Ti₄Pd₄Au [I4/mmm]; DFT (r2SCAN); R at λ = 450 nm: 54 %; R at λ = 550 nm: 55 %; R at λ = 633 nm: 53 %; R at λ = 650 nm: 53 %
Ba₂CuZn₄Ga₃ [P4̄m2]; DFT (r2SCAN); R at λ = 450 nm: 51 %; R at λ = 550 nm: 57 %; R at λ = 633 nm: 60 %; R at λ = 650 nm: 60 %
BaPd₅Al₂ [Immm]; DFT (r2SCAN); R at λ = 450 nm: 56 %; R at λ = 550 nm: 54 %; R at λ = 633 nm: 57 %; R at λ = 650 nm: 57 %
Nb₆FeGa₂ [P6̄2m]; DFT (r2SCAN); R at λ = 450 nm: 54 %; R at λ = 550 nm: 55 %; R at λ = 633 nm: 58 %; R at λ = 650 nm: 58 %
Pt₄AlSi [P4/mmm]; DFT (r2SCAN); R at λ = 450 nm: 59 %; R at λ = 550 nm: 66 %; R at λ = 633 nm: 64 %; R at λ = 650 nm: 65 %
Hf₃Ru₄Ga [Pmmm]; DFT (r2SCAN); R at λ = 450 nm: 47 %; R at λ = 550 nm: 46 %; R at λ = 633 nm: 47 %; R at λ = 650 nm: 47 %
NbRuPd₂ [Pmma]; DFT (r2SCAN); R at λ = 450 nm: 63 %; R at λ = 550 nm: 65 %; R at λ = 633 nm: 63 %; R at λ = 650 nm: 63 %
Y₃Ni₂Ge₂ [Immm]; DFT (r2SCAN); R at λ = 450 nm: 39 %; R at λ = 550 nm: 48 %; R at λ = 633 nm: 53 %; R at λ = 650 nm: 54 %
Mg₂Ga₉Sn [P4/mmm]; DFT (r2SCAN); R at λ = 450 nm: 90 %; R at λ = 550 nm: 90 %; R at λ = 633 nm: 90 %; R at λ = 650 nm: 90 %
TaAlSi [Fdd2]; DFT (r2SCAN); R at λ = 450 nm: 44 %; R at λ = 550 nm: 48 %; R at λ = 633 nm: 50 %; R at λ = 650 nm: 50 %
HfCu4Zn4 [I4/mmm]; DFT (r2SCAN); R at λ = 450 nm: 58 %; R at λ = 550 nm: 61 %; R at λ = 633 nm: 62 %; R at λ = 650 nm: 62 %
Ba2PtAu [Amm2]; DFT (r2SCAN); R at λ = 450 nm: 43 %; R at λ = 550 nm: 40 %; R at λ = 633 nm: 42 %; R at λ = 650 nm: 42 %
Hf₃Zr₃RhBi₂ [P6̄2m]; DFT (r2SCAN); R at λ = 450 nm: 46 %; R at λ = 550 nm: 54 %; R at λ = 633 nm: 54 %; R at λ = 650 nm: 55 %
La₄Ni₂Al₅ [P2/m]; DFT (r2SCAN); R at λ = 450 nm: 52 %; R at λ = 550 nm: 56 %; R at λ = 633 nm: 58 %; R at λ = 650 nm: 58 %
Cu₄AuGe [Imma]; DFT (r2SCAN); R at λ = 450 nm: 57 %; R at λ = 550 nm: 63 %; R at λ = 633 nm: 71 %; R at λ = 650 nm: 72 %
V2MoRu [P4/mmm]; DFT (r2SCAN); R at λ = 450 nm: 59 %; R at λ = 550 nm: 60 %; R at λ = 633 nm: 64 %; R at λ = 650 nm: 64 %
CaIrPd [Imma]; DFT (r2SCAN); R at λ = 450 nm: 59 %; R at λ = 550 nm: 61 %; R at λ = 633 nm: 64 %; R at λ = 650 nm: 65 %
VNiPt₂ [Pmmn]; DFT (r2SCAN); R at λ = 450 nm: 71 %; R at λ = 550 nm: 70 %; R at λ = 633 nm: 70 %; R at λ = 650 nm: 69 %
ordered MgGa₄.₅Al₀.₅ [P4/mmm]; DFT (r2SCAN); R at λ = 450 nm: 91 %; R at λ = 550 nm: 90 %; R at λ = 633 nm: 91 %; R at λ = 650 nm: 91 %
η-Ta2N3 [Pnma]; DFT (r2SCAN); R at λ = 450 nm: 37 %; R at λ = 550 nm: 35 %; R at λ = 633 nm: 34 %; R at λ = 650 nm: 35 %
Nb2PtTe6 [C2/m]; r²SCAN+rVV10; R at λ = 450 nm: 41 %; R at λ = 550 nm: 41 %; R at λ = 633 nm: 42 %; R at λ = 650 nm: 42 %
ZrPd₄Pt [Cmmm]; DFT (r2SCAN); R at λ = 450 nm: 59 %; R at λ = 550 nm: 57 %; R at λ = 633 nm: 55 %; R at λ = 650 nm: 55 %
Y₈C₃OS₃ [R3̄m]; DFT (r2SCAN); R at λ = 450 nm: 31 %; R at λ = 550 nm: 31 %; R at λ = 633 nm: 29 %; R at λ = 650 nm: 28 %
Ti₃PdAl₄ [P4/mmm]; DFT (r2SCAN); R at λ = 450 nm: 47 %; R at λ = 550 nm: 50 %; R at λ = 633 nm: 54 %; R at λ = 650 nm: 55 %